DFT results

| formula | space group | system | experiment | theory | remark | result |
|---|---|---|---|---|---|---|
| hexagonal Na3Sb | P63/mmc | - | band gap 1.1 eV (hexagonal, Na3As type, n-type) | revPBE | - | theoretical band-gap energy 0.38 eV |
| monoclinic Sr$_3$Ga$_2$As$_4$ | No. 12 | - | - | PET-OMAD-S (machine-learned potential) | - | ΔE$_f$ -0.83 eV per atom |
| tetragonal SrFeCoSi$_2$ | No. 119 | - | - | r²SCAN+SOC | - | magnetization due to electron spin 0.08 T |
| orthorhombic CsMoO$_2$F$_3$ | No. 74 | - | - | r2SCAN | - | E$_g$ (r2SCAN, no SOC) 3.93 eV |
| trigonal CaCoIO$_6$ | No. 149 | - | - | r2SCAN | - | cell volume per atom 12.1 A^3/atom |
| La2Pd2Sb | P4/mbm | - | - | r2SCAN | - | lightness (L*) 72; a* coordinate in CIELAB color space 7; b* 1; chroma in the CIE L*a*b* colour space 7 |
| monoclinic (H$_3$O)HSO$_4$ | No. 14 | - | - | r²SCAN+rVV10 | - | shear modulus 10.8 GPa; elastic modulus 28.0 GPa; Poisson ratio 0.30; density 2.09 g/cm3; bulk modulus (K) 20.5 GPa; universal anisotropy index A^U 2.4 |
| trigonal Cs$_3$RbCo$_2$Br$_8$ | No. 164 | - | - | r²SCAN+U+rVV10 | - | cell volume per atom 39.1 A^3/atom |
| monoclinic Cd$_3$ZnS$_3$Se | No. 8 | - | - | r2SCAN | - | lattice parameter a 15.28 angstrom; cell length b 4.093 angstrom; c-axis length 7.131 angstrom |
| orthorhombic IrPdGe$_2$ | No. 26 | - | - | r2SCAN | - | lightness (L*) 77; a* coordinate in CIELAB color space -2; b* 1; chroma in the CIE L*a*b* colour space 2 |
| monoclinic Pb$_4$Zr$_3$TiO$_{12}$ | No. 8 | electrons | - | r²SCAN+SOC | - | thermopower at room temperature for a doping level of 1e+18 cm⁻³ -428 uV/K; thermopower at room temperature for a doping level of 1e+19 cm⁻³ -241 uV/K; thermopower at room temperature for a doping level of 1e+20 cm⁻³ -107 uV/K; thermopower at room temperature for a doping level of 1e+21 cm⁻³ -50 uV/K |
| hexagonal BaZnSiO$_4$ | No. 173 | - | - | r2SCAN | - | most intense Raman peak 410 cm-1; area % of the strongest Raman peak 15; Raman scattering efficiency S of the strongest mode 20 ×10⁻⁹ per cm per sr; Raman efficiency summed over all modes 140 ×10⁻⁹ per cm per sr; mean optical dielectric constant 3.01 |
| AgZnAsO4 | I-4 | N on O's site | - | HSE06 | further charges may be stable | transition level ε(0/-) measured from the VBM 1.48 eV; transition level ε(0/-) measured down from the CBM 1.32 eV |
| trigonal Tl$_6$In$_3$Br$_{14}$ | No. 143 | - | - | r²SCAN+rVV10 shifted to the HSE06 gap | - | theoretical absorption threshold measured from the band-gap energy 0.04 eV; photon energy at which the direct absorption coefficient reaches 10 μm⁻¹ 3.60 eV; α$_{dir}$(589 nm) 0.42 per μm; ideal solar conversion efficiency of a 0.5 micron thick PV cell without phonon-assisted absorption 7.1 % |
| Ni2Pd2Si | Cmmm | - | - | PET-OMat-S (machine-learned potential) | - | cell volume per atom 13.7 A^3/atom |
| cubic RbHgBr$_3$ | No. 221 | - | - | optB88-vdW | - | lowest optical phonon frequency at Γ (imaginary shown as negative) 15.33 cm-1 |